Calculated properties

## trigonal Pb2GeBr6 in P-31m
LDA results
cell volume (Z = 1): 278.6 Å³